Computed values

crystal, space group, functional, remark, result
Cu2HgPbS4, No. 121, mBEEF, -, volume of the unit cell (Z = 2) 358.6 Å³
W2Re2S5Se3, P3m1, PBE+D3(BJ), -, unit-cell volume 215.3 Å³; number of atoms in the cell 12
ScCdGe, P63mc, r2SCAN meta-GGA, -, unit cell volume 118.5 Å³; number of atoms in the cell 6
CoMo2Ru7, No. 156, HSEsol, doubtful, conventional cell volume 133.1 Å³; number of formula units Z 1; volume per atom 13.31 Å³
Ag2Au2Pt, No. 2, r2SCAN meta-GGA, -, cell volume V 169.5 Å³; number of atoms in the cell 10; volume per atom 16.95 Å³
Bi2Mg3O, No. 63, r2SCAN+rVV10, -, unit cell volume 515.8 Å³; number of atoms in the cell 24
GdRh6Zn3, No. 191, r2SCAN meta-GGA, -, unit-cell volume (10 atoms) 160.3 Å³
GePt4Si3, No. 6, PET-OMAD-S (machine-learned potential), -, conventional cell volume 121.5 Å³; number of atoms in the cell 8; volume per atom 15.19 Å³
Cs8Rb4TiPb5Sn3S4, P1, r2SCAN+rVV10, -, volume of the unit cell 1078 Å³; number of formula units Z 1
Cr3Pd7, No. 12, r2SCAN meta-GGA, not the ground state, unit cell volume (20 atoms) 296.0 Å³
CuPtS2Sb, No. 36, PET-OMat-S (machine-learned potential), -, conventional cell volume 389.6 Å³; number of atoms in the cell 20
KLaO6Zr2, No. 121, MACE-MPA-0 (machine-learned potential), -, unit cell volume 285.2 Å³; number of atoms in the cell 20
Bi4NiPd3Zr4, No. 42, r2SCAN+rVV10, -, unit-cell volume (Z = 4) 1138 Å³
Fe8Ge8LaTh3, No. 123, r2SCAN meta-GGA, -, unit cell volume 358.0 Å³; number of atoms in the cell 20
Ge5Sn, No. 8, GFN1-xTB (tight binding), -, volume of the conventional unit cell 307.0 Å³; number of formula units Z 2
Fe4NbTa, No. 164, r2SCAN meta-GGA, -, unit cell volume 162.9 Å³; number of formula units Z 2